formula  symmetry  system  method  result
Zr6Co4AgAu  I4/mmm  [001] axis strained uniaxially by +0.5%  r²SCAN  average Poisson strain -0.231 %
TlMg3Zn8Te12  P1  (1-10) surface  r²SCAN  surface energy σ 0.26 J/m^2
La2Th4O11  Cm  -  HSE  calculated Eg (direct) 5.17 eV
Bi3Mn2Sb3O14  R-3m  -  r2SCAN+U  energy above hull (E_hull) 0.0 meV atom⁻¹; D_calc 7.68 g/cc; formation energy with SOC -1.618 eV/atom
Nb2Rh2GaBi  I-42d  -  r²SCAN  conduction-band effective mass 0.31 mₑ
SrGa2As2  P63/mmc  -  r²SCAN  average net Bader charge per Sr atom 1.40 e; average net Bader charge per Ga atom 0.52 e; average net Bader charge per As atom -1.22 e
ZnSbP  I212121  -  GGA-PBEsol  electronic DOS in a window of about ±0.2 eV centered on the Fermi energy 0.016 states/eV per atom
half-Heusler ScPtSb  F-43m  (100) surface, ending in half a plane of Pt over ScSb, from the bulk band edges  r²SCAN  surface ionization potential 4.09 eV
CdCl2-type nickel dioxide  -  temp. 300 K  r2SCAN+U+rVV10  phonon thermal conductivity (κph) 280 W/m·K; lattice thermal conductivity κl in the absence of isotopic disorder 340 W/m·K; phonon thermal conductivity for a grain size of 100 nm 95 W/m·K; lattice component of thermal diffusivity 100 mm²/s; isochoric heat capacity Cv 2.76 MJ/(m³ K); anharmonic phonon linewidth as a percentage of phonon frequency (weighted by heat capacity) 0.17
K2Cu(SeO3)2  C2/m  -  r²SCAN  net magnetic moment μ 0.00 μ_B/atom
C9H12Cl2CuN4  P-1  -  r2SCAN+rVV10  conduction-band effective mass 40.00 mₑ
Ba3MgH8  P63mc  -  r²SCAN  conduction-band effective mass 0.66 mₑ
Ba2CdB6O12  R-3  (01-15) facet, top layer O, then O and O  r²SCAN  surface energy σ 0.43 J/m^2
MgS2  Pnnm  -  r²SCAN  cell volume per atom 19.4 Å³ per atom
CeFeI6  P-31m  -  HSE  calculated Eg (direct) 1.57 eV; calculated Eg (with SOC) 1.49 eV
Nb4C3P  P63/mmc  -  r²SCAN  real part of the dielectric function at 633 nm -8.6; imaginary dielectric function ε2(633 nm) 30
MgPb2SnTeS3  Pm  -  HSE  calculated VBM–CBM gap 0.70 eV
rock-salt SnTe  Fm-3m  -  HSE06 + spin-orbit coupling  intrinsic S at room temperature 100 μV/K; intrinsic S at 600 K 72 μV/K; intrinsic S at 900 K 62 μV/K
ScAl5N6  P-4m2  -  GGA-PBEsol  minimum optical phonon frequency ω_min at the Γ point (imaginary modes negative) 122.8 cm^-1; lattice thermal conductivity (κxx + κyy + κzz)/3 at room temperature 98.71 W/m·K; κph(300 K) perpendicular to the c axis 127.1 W/m·K; lattice thermal conductivity κL along c at room temperature 42.00 W/m·K; orientation-averaged phonon thermal conductivity at room temperature for isotopically pure material 98.80 W/m·K; average electronic part of the relative permittivity 5.121
Ni5Ge3  C2/c  (101) facet, top layer NiGe, then Ni3Ge  r²SCAN  surface energy σ 1.46 J/m^2
KLiMnS2  I-4m2  -  r2SCAN shifted to the HSE06 gap  long-wavelength refractive index 2.03; optical permittivity ε_opt 4.11; RI at 589 nm 2.10; long-wavelength birefringence 0.116; optical birefringence at 589 nm 0.144; Abbe number 18
Zr3Pd4  R-3  -  r²SCAN  ε″ (interband, 0.5 eV) 84; ε″ (interband, 0.75 eV) 56; ε″ (interband, 1 eV) 39; ε″ (interband, 1.25 eV) 29; ε″ (interband, 1.5 eV) 23; ε″ (interband, 2 eV) 14
K2AuCl4  P4/mmm  -  r2SCAN+rVV10  magnitude of ms(Au) with SOC 0.41 Bohr magnetons
BaSr2Si3O9  P-1  mobile holes (h⁺)  r2SCAN + spin-orbit coupling  maximum PF/τ at room temperature 10 ×10¹⁰ W/(m K² s); maximum PF/τ at 600 K 9.0 ×10¹⁰ W/(m K² s); maximum PF/τ at 900 K 7.1 ×10¹⁰ W/(m K² s)
Cs2TlCaCl5  P4/mmm  -  r2SCAN+rVV10  EFG Vzz (Cs) -3.89 ×10²¹ V/m²; asymmetry parameter η of the Cs EFG tensor 0.00; magnitude of the Cs quadrupole coupling constant 0.323 MHz; position of the highest-frequency peak in the cesium NQR spectrum 0.069 MHz; EFG Vzz (Tl) -13.7 ×10²¹ V/m²; asymmetry parameter η of the Tl EFG tensor 0.00
KCrO3Cl  P21/c  -  r²SCAN  magnitude of the Cr quadrupole coupling constant 20.5 MHz; position of the highest-frequency peak in the chromium NQR spectrum 10.3 MHz; EFG Vzz (Cl) 15.6 ×10²¹ V/m²; asymmetry parameter η of the Cl EFG tensor 0.09; magnitude of the Cl quadrupole coupling constant 30.7 MHz; position of the highest-frequency peak in the chlorine NQR spectrum 15.4 MHz
C15H14F2N2O  P21212  -  r2SCAN+rVV10  mh* along c 3.3 mₑ; hole effective mass along a 19 mₑ
Mg2Ir2Zn3  C2/m  -  r²SCAN  reflectivity at 450 nm 47 %; reflectivity at 550 nm 54 %; reflectivity at 633 nm 52 %; reflectivity at 650 nm 51 %
Sc2ZrCo4Ge4  Immm  -  r²SCAN  net magnetic moment μ 0.00 μ_B/atom
Ba6N3Br2Cl  P-3m1  -  r2SCAN+rVV10  average net Bader charge per Ba atom 1.35 e; average net Bader charge per N atom -1.86 e; average net Bader charge per Br atom -0.82 e; average net Bader charge per Cl atom -0.85 e
BeMgZn2Te4  P-42m  -  r²SCAN  reciprocal of the direction-averaged inverse hole effective mass 0.430 mₑ; highest Γ-point phonon frequency of the simulation cell 401.4 cm^-1; formation energy referenced to the P-43m phases of BeZn3Te4 and BeMg3Te4 13.42 meV atom⁻¹
Zn3MnS4  I-42m  -  r²SCAN  D_calc 3.91 g/cc; energy relative to the most stable decomposition products 16 meV atom⁻¹; cohesive energy (E_coh) 3.43 eV/atom